Computed values

Within r2SCAN+rVV10 shifted to the HSE06 gap, Ba2Ge2Te5 [Pna2_1, orthorhombic] is found to have a refractive index na at 589 nm of 3.90, a refractive index along the b axis at 589 nm of 3.66 and a refractive index at 589 nm for light polarized along c of 3.48.